* TiSi2C3 (P3m1), biaxially strained by +1% in the (10-10) plane: PET-OMAD-S+D3(BJ) (machine-learned potential) E_strain 2.969 meV atom⁻¹, average in-plane stress (tensile positive) 4.274 GPa